DFT results

We ran r2SCAN+U on the (10-11) facet of Sr3CaMnO6 (R-3c, rhombohedral) (Sr termination above O, from the bulk band edges) and found that its surface ionization energy is 4.64 eV.

When the (010) facet of K4P2S6·4H2O (P2_1/c, monoclinic) (K termination above KS, from the bulk band edges) is calculated with HSE, the surface ionization energy is 5.16 eV.

We ran r²SCAN on the (100) surface of olivine-type CaYGaO4 (Pnma) (ending in O over 2 Ca, from the bulk band edges) and found that its surface ionization energy is 5.58 eV.

When the (111) facet of Ca2BiFeO6 (C2/m, monoclinic) (O termination above O and O, from the bulk band edges) is calculated with HSE, the surface ionization energy is 6.38 eV.